Calculations on the W-Rh compound WRh4 (I4/m) with GGA-PBEsol yield a lowest optical phonon at the zone centre (negative if imaginary) of 140.3 cm⁻¹.
With HSE, we obtain for Al2GaInP2Sb2 (P2) ((001) biaxial strain, ε∥ = +2.4%, ε⊥ = 0) a lowest optical phonon at the zone centre (negative if imaginary) of 66.12 cm⁻¹.